DFT results

GGA-PBE gives RuMoN2 [R-3m] a unit cell volume (hexagonal axes, 12 atoms) of 119.4 Å³.
r²SCAN predicts that CuAgHgSnTe4 [No. 5] has a conventional cell volume of 513.1 Å³ and a number of atoms in the cell of 16.
MACE-MPA-0 (machine-learned potential) gives MoInO4 [No. 109] a cell volume (Z = 4) of 303.5 Å³ and a volume per atom of 12.64 Å³.
r²SCAN predicts that Ti2Be [I4/mcm] has a volume of the conventional unit cell of 168.4 Å³, a number of atoms in the cell of 12 and a volume per atom of 14.03 Å³.
r²SCAN+rVV10 predicts that Lu3As2Se [P-3m1] has a conventional cell volume (6 atoms) of 134.3 Å³ and a volume per atom of 22.38 Å³.
r²SCANh predicts that YHS [No. 194] has a cell volume (6 atoms) of 90.84 Å³.
GGA-PBEsol predicts that Sc6AsPS4 [C2/m] has a unit cell volume (24 atoms) of 424.6 Å³.
r²SCAN gives CdZn2P2 [C2/m] a conventional cell volume (Z = 2) of 181.9 Å³ and a volume per atom of 18.19 Å³.